Simulation summary

We ran Boltzmann transport at a constant relaxation time (r²SCAN's bands fitted to HSE06's, with spin-orbit coupling) on HgGa4Sb4Te in Cm, #8 (temperature: 600, bands: hse06, doping: 19) and found that its thermoelectric power from the band structure alone for 10¹⁹ electrons/cm³ at 600 K is -130 μV/K, its electron conductivity effective mass at 600 K and a carrier concentration of 10¹⁹ cm⁻³ is 0.08 m_e, its N_v*K* for 10¹⁹ electrons/cm³ at T = 600 K is 1.7, its maximum n-type power factor at 600 K (τ = 10 fs) is 29.5 μW/(cm K²), its peak thermoelectric power factor (PF) for electrons along the most favorable axis at 600 K with a constant relaxation time of 10 fs is 31.9 μW/(cm K²) and its thermoelectric power factor (PF) anisotropy ratio, best/worst axis, with electron doping optimized for the best axis (T = 600 K) is 1.1.

When SiTeS in P2_1/c, #14 (temperature: 600, bands: hse06, doping: 19) is calculated with Boltzmann transport at a constant relaxation time (r²SCAN's bands fitted to HSE06's, with spin-orbit coupling), the thermoelectric power from the band structure alone for 10¹⁹ electrons/cm³ at 600 K is -464 μV/K, the electron conductivity effective mass at 600 K and a carrier concentration of 10¹⁹ cm⁻³ is 0.85 m_e, the N_v*K* for 10¹⁹ electrons/cm³ at T = 600 K is 3.2, the maximum n-type power factor at 600 K (τ = 10 fs) is 29.9 μW/(cm K²), the peak thermoelectric power factor (PF) for electrons along the most favorable axis at 600 K with a constant relaxation time of 10 fs is 44.7 μW/(cm K²) and the thermoelectric power factor (PF) anisotropy ratio, best/worst axis, with electron doping optimized for the best axis (T = 600 K) is 10.3.